Calculations on NiFr₂H₂F₂ in #69 with DFT-HSE06 yield a volume of the unit cell of 706.4 Å³ and a number of formula units Z of 4. Calculations on HfTaZr in P3m1 with DFT-PBEsol yield a unit-cell volume (3 atoms) of 60.50 Å³ and a volume per atom of 20.17 Å³. With DFT-HSE06, we obtain for CuLi₄PBrCl in #44 a cell volume V of 341.0 Å³ and a number of atoms in the cell of 16. Calculations on Zr₂Zn in #139 with RPBE yield a unit cell volume of 125.7 Å³ and a number of atoms in the cell of 6.